hybrid DFT (HSE06) run on SbPO4 (space group P21/m) finished: computed band gap = 5.47 eV